Calculated properties

| Formula | Symmetry | System | Method | Remark | Result |
|---|---|---|---|---|---|
| intermetallic MgNbCu<sub>4</sub> | F-43m | - | DFT (r2SCAN) | - | cell volume per atom 14 Å³ per atom |
| magnesium rhodium fluoride (MgRhF<sub>6</sub>) | R-3 | - | hybrid DFT (HSE06) | - | high-frequency relative permittivity 2.54; index of refraction 1.59; birefringence 0.016; normal-incidence reflectance below the band gap 0.052; electronic contribution to the polarizability 7.91 Å³ per formula unit |
| intermetallic OsCoSn<sub>4</sub> | I422 | - | DFT-PBEsol | - | ΔE<sub>f</sub> 0.0 eV atom⁻¹ |
| magnesium manganese(III) oxide | Cm | - | r²SCAN+U | - | distance to the convex hull 18 meV atom⁻¹; ρ 4.38 g/cm³ |
| CrAsS | P213 | - | r²SCAN and HSE06 | - | high-frequency relative permittivity 12.2; ionic dielectric constant ε<sub>ion</sub> 1.20; index of refraction 3.50; birefringence 0.000; normal-incidence reflectance below the band gap 0.309; electronic contribution to the polarizability 9.93 Å³ per formula unit |
| Y5AgS8 | I-4 | - | r²SCAN shifted to the HSE06 gap | - | direct-transition absorption onset at α = 1 × 10⁴ cm⁻¹ 2.93 eV; computed energy difference ΔE (absorption onset minus band gap) 0.37 eV; direct-transition absorption onset at α = 10 × 10⁴ cm⁻¹ 3.54 eV; optical absorption coefficient for vertical transitions at a wavelength of 589 nm 0.00 per μm; photovoltaic efficiency limit of a 0.5 μm film from direct optical transitions 4.6 % |
| Pb2Cd2S3Se | R-3m | - | PET-MAD-S 1.6 (machine-learned potential) | - | elastic tensor component C<sub>44</sub> 33.58 GPa; VRH Poisson's ratio 0.314; longitudinal wave velocity of the polycrystalline aggregate 3.757 km s⁻¹; polycrystalline transverse sound velocity 1.958 km s⁻¹; θ<sub>D</sub>^el 226.6 K |
| TlSe-type thallium indium sulfide | - | temperature: 300, grain: 20, mass of: In, mass: 300.0 | Boltzmann equation in r²SCAN+rVV10, with In's mass set to 300 | - | direction-averaged κ<sub>L</sub> (20 nm grains, 300 K, r²SCAN phonon BTE, one element's mass changed) 0.67 W/mK |
| a-Al<sub>0.58</sub>La<sub>0.29</sub>Ta<sub>0.13</sub>O<sub>x</sub> | - | - | r²SCAN with HSE06's shift | a learned potential made the glass | computed Tauc optical gap 5.302 eV; n at 633 nm 1.874 |
| Y2AlSn2 | Immm | - | DFT (r2SCAN) | - | reflection dip wavelength λ<sub>dip</sub> 410 nm; R<sub>min</sub> at the reflectivity dip 47 % |
| In<sub>0.0625</sub>Al<sub>0.9375</sub>As<sub>0.5</sub>P<sub>0.5</sub>/Ge heterostructure, coherently strained to (110)-oriented Ge | - | - | HSE06+SOC | - | VBO (In<sub>0.0625</sub>Al<sub>0.9375</sub>As<sub>0.5</sub>P<sub>0.5</sub> relative to Ge) -1.385 eV; computed E<sub>g</sub>(In<sub>0.0625</sub>Al<sub>0.9375</sub>As<sub>0.5</sub>P<sub>0.5</sub>) 2.029 eV; computed E<sub>g</sub>(Ge) 0.716 eV |
| intermetallic V<sub>6</sub>Mo<sub>3</sub>TiCr<sub>2</sub> | Immm | - | hybrid DFT (HSE06) | - | mean density of states in a window of roughly ±0.4 eV centred on E<sub>F</sub> 0.785 states/eV per atom; mixing energy relative to V<sub>2</sub>MoCr and V<sub>2</sub>MoTi in the Fm-3m structure -8.717 meV atom⁻¹ |